Computed values

silicon(IV) oxide (#19) | r²SCAN | unit cell volume: 346.5 Å³ | number of formula units Z: 8 | volume per atom: 14.44 Å³
fcc metallic lithium | r²SCAN | unit cell volume: 84.18 Å³ | number of atoms in the cell: 4
HfTiVSi2Ge (#59) | GGA-PBEsol | unit cell volume: 179.5 Å³ | number of atoms in the cell: 12
BiAuO3 (#40) | GGA-PBEsol | unit cell volume (20 atoms): 293.5 Å³ | volume per atom: 14.67 Å³
SnGeO4 (#109) | r²SCAN+D3(BJ) | unit cell volume: 255.3 Å³ | number of atoms in the cell: 24 | volume per atom: 10.64 Å³
Rb3NbO8 (I-42m) | GGA-PBE | unit cell volume: 426.2 Å³ | number of atoms in the cell: 24
stannite Ag2ZnSiS4 | PET-OMAD-S (machine-learned potential) | unit cell volume (Z = 2): 322.8 Å³
GaAl3BP5 (#160) | PET-MAD-S 1.6 (machine-learned potential) | unit cell volume (hexagonal axes, 30 atoms): 562.0 Å³
PtIn4 (P4/nbm) | GGA-PBEsol | unit cell volume (10 atoms): 231.8 Å³
Li2Sr2PAs (#187) | HSE06 | unit cell volume: 137.2 Å³ | number of formula units Z: 1
Ba3SrZnCd (#38) | r²SCAN | unit cell volume: 526.3 Å³ | number of formula units Z: 2
half-Heusler HfPdSn (F-43m) | GGA-PBEsol | unit cell volume: 247.2 Å³ | number of formula units Z: 4 | volume per atom: 20.60 Å³
Ni4TiSi3 (#146) | r²SCAN | unit cell volume (hexagonal axes): 282.3 Å³ | number of formula units Z: 3
Al3B2Sb5 (Imm2) | GGA-PBEsol | unit cell volume (Z = 2): 483.2 Å³
TiWC (R3m) | r²SCAN | unit cell volume (hexagonal axes, 9 atoms): 113.6 Å³
Cu2ZnSiSe4 (I-4) | PET-OMat-S (machine-learned potential) | unit cell volume (Z = 2): 348.8 Å³ | volume per atom: 21.80 Å³